Calculated properties

Compound & Symmetry & Method & Unit cell volume [Å³] & Number of formula units Z & Volume per atom [Å³] \\
\hline
Hg3SiO5 & P4/nmm & GGA-PBE & 259.2 & 2 & 14.40 \\
calcium copper gallium silicide CaCuGa$_{2}$Si & Imm2, #44 & PET-OMat-S (machine-learned potential) & 180.6 & 2 & 18.06 \\